r2SCAN predicts that CaScNi2Si4 (space group Amm2) has a formation energy relative to the convex hull of 10 meV per atom, a cohesive energy E_c of 4.94 eV/atom, an electronic density of states at the Fermi level N(E_F) of 0.33 per eV per atom, a Sommerfeld constant without mass enhancement of 6.24 mJ/(mol K²) and a ρ of 4.17 g cm⁻³.